First-principles data

Compound; Symmetry; Method; Remark; Relative energy vs. the Cm polymorph [meV per atom]
Al2PAs; R3m; PBE+D3(BJ); doubtful: it includes the strain energy of another functional's geometry; 1.29